1. C28H20Cl6FeN4 (No. 2): r2SCAN+rVV10 energy above hull 345 meV/atom, cohesive energy 5.01 eV/atom, density 1.72 g/cm³
2. ordered OsAl1.5Ga0.5 (No. 5): r2SCAN bulk modulus 209 GPa
3. AlBa3P3 (No. 64): r2SCAN+rVV10 electron mass (along c) 0.48 m_e, electron mass (along a) 1.1 m_e, electron mass (along b) 1.1 m_e
4. LaY2P3 (Immm): r2SCAN+rVV10 formation energy -1.8 eV per atom
5. SnC2O4 (stannous oxalate) (No. 15): r2SCAN+rVV10 shifted to the HSE06 gap refractive index at 589 nm (at 3° from c) 1.84, refractive index at 589 nm (along b) 1.89, refractive index at 589 nm (nearly perpendicular to the bc plane) 1.98
6. LiCr(CO3)(SO4) (P21): r2SCAN+U volume 14 Å³ per atom
7. Al3AgFeMn (No. 139): PET-OMat-S (machine-learned potential) transverse speed of sound in a polycrystal 2.888 km/s, elastic Debye temperature 400.3 K
8. Zr3PtSSe7 (No. 156): r2SCAN+D3(BJ) (remark: without LO-TO splitting) highest zone-center phonon 319 cm⁻¹
9. Li5HCl4 (No. 139), under uniaxial strain of -1% in the [110] direction: SevenNet-0+D3(BJ) (machine-learned potential) energy relative to the unstrained cell 0.300 meV/atom, uniaxial stress, positive in tension -0.659 GPa
10. Fe2Rh4ZnGa (P4/mmm): r2SCAN permittivity at 633 nm (ε1) 9.8, permittivity at 633 nm (ε2) 32
11. VAg3Te4 (No. 215): PBEsol (remark: doubtful) static dielectric constant 11
12. Na3BO3 (trisodium borate) (No. 14): HSE06 calculated band gap 4.8 eV
13. Sn3Mg2O8 (No. 186), electrons in the conduction band: r2SCAN with spin–orbit coupling Seebeck coefficient at 600 K (doping 1e+18 per cm³) -433 μV/K, Seebeck coefficient at 600 K (doping 1e+19 per cm³) -240 μV/K, Seebeck coefficient at 600 K (doping 1e+20 per cm³) -84 μV/K
14. hexagonal GeSb4Te7 (P-3m1): r2SCAN+rVV10 elastic constant (C11) 82.1 GPa, elastic constant (C12) 19.2 GPa, elastic constant (C13) 20.0 GPa, elastic constant (C33) 37.9 GPa, elastic constant (C44) 23.8 GPa, elastic constant (C14) 11.7 GPa
15. Sn6V6Nb (No. 191): r2SCAN resistivity times mean free path along worst axis 31.7 ×10⁻¹⁶ Ω m², spin polarisation of current 11 %
16. Lu2HfIr3Co3In3 (Imm2): r2SCAN (remark: not the ground state) mean distance from Hf to its 8 nearest neighbours 2.732 Å
17. Bi6InMg8 (No. 148): r2SCAN+rVV10 band centre from the Fermi level (filled shells, Bi 6p) -2.21 eV
18. BaTa2O6 (barium metatantalate) (No. 55): r2SCAN highest phonon frequency 913 cm-1, highest longitudinal phonon frequency at gamma 851 cm-1, mean phonon frequency 343 cm-1, Debye temperature of the mean phonon frequency 658 K, widest phonon gap 9 cm-1, zero point energy 63.8 meV/atom
19. alpha-MgH2 (P42/mnm): r2SCAN elastic constant (C11) 76.7 GPa, elastic constant (C12) 37.9 GPa, elastic constant (C13) 29.0 GPa, elastic constant (C33) 141 GPa, elastic constant (C44) 40.4 GPa, elastic constant (C66) 55.1 GPa
20. MgCd2ZnSe4 (I-4), F on Se's site: r2SCAN+rVV10 with HSE06 band edges emission width at 300 K (hole capture at charge -1) 0.40 eV
21. K3Au2 (Immm): r2SCAN wavelength (dip in reflectance) 560 nm, reflectance (dip in reflectance) 17 %
22. ZnRh4Ti3 (No. 123): r2SCAN states at the Fermi level per eV per atom of its element (Ti 3d) 1.11, states at the Fermi level per eV per atom of its element (Rh 4d) 0.66, states at the Fermi level per eV per atom of its element (Zn 3d) 0.007
23. amorphous O66.67Si16.67Zr16.67: r2SCAN+rVV10 (remark: a learned potential made the glass; this method failed its lab check; its conductivities tend to be low) Allen-Feldman thermal conductivity at 300 K 0.770 W/(m K), thermal diffusivity at 300 K 0.369 mm²/s
24. Zn3IrRh2Zr3 (No. 189): r2SCAN field gradient Vzz (Zn) -1.42 ×10²¹ V/m², field gradient's asymmetry (Zn) 0.93, quadrupole coupling size (Zn) 4.19 MHz, highest NQR line (Zn) 1.12 MHz